Within DFT-r2SCAN, MgZn3Al2 (C2/c) is found to have a density of states at the Fermi energy of 0.29 per eV per atom. tetragonal Ca$_{2}$FeCoB$_{2}$ (No. 115) was studied in r2SCAN+rVV10, where its density of states at the Fermi energy equals 0.56 per eV per atom. orthorhombic FeNi$_{14}$Pd (No. 38) was studied in DFT-r2SCAN, where its density of states at the Fermi energy equals 1.06 per eV per atom. hexagonal Ca$_{2}$Ni$_{12}$As$_{7}$ (No. 174) was studied in DFT-r2SCAN, where its density of states at the Fermi energy equals 0.71 per eV per atom. Within DFT-r2SCAN, monoclinic Pd$_{8}$Ge$_{2}$Se (No. 12) is found to have a density of states at the Fermi energy of 0.33 per eV per atom. hexagonal CrN (chromium(III) nitride) (No. 194) was studied in DFT-r2SCAN, where its density of states at the Fermi energy equals 0.12 per eV per atom. Within DFT-r2SCAN, cubic KNa$_{4}$Ag$_{3}$F$_{12}$ (No. 204) is found to have a density of states at the Fermi energy of 0.76 per eV per atom. Within DFT-r2SCAN, tetragonal Rh$_{8}$Pd (No. 139) is found to have a density of states at the Fermi energy of 1.40 per eV per atom. BaPt6Sb4 (I-42m) was studied in DFT-r2SCAN, where its density of states at the Fermi energy equals 0.41 per eV per atom. Within DFT-r2SCAN, tetragonal Nb$_{4}$Mn$_{5}$Al (No. 123) is found to have a density of states at the Fermi energy of 0.40 per eV per atom. Within DFT-r2SCAN, orthorhombic Ti$_{3}$MoAu (No. 63) is found to have a density of states at the Fermi energy of 0.67 per eV per atom. tetragonal V$_{5}$Ir$_{4}$Pt (No. 123) was studied in DFT-r2SCAN, where its density of states at the Fermi energy equals 0.96 per eV per atom. Within DFT-r2SCAN, cubic Co$_{4}$AuSe$_{8}$ (No. 216) is found to have a density of states at the Fermi energy of 0.64 per eV per atom. cubic TaNiIrZn (No. 216) was studied in DFT-r2SCAN, where its density of states at the Fermi energy equals 0.073 per eV per atom. Sr6Sb3O2 (I4/mmm) was studied in r2SCAN+rVV10, where its density of states at the Fermi energy equals 0.50 per eV per atom. Zr4Ta2Ga3C3 (C2/c) was studied in DFT-r2SCAN, where its density of states at the Fermi energy equals 0.30 per eV per atom.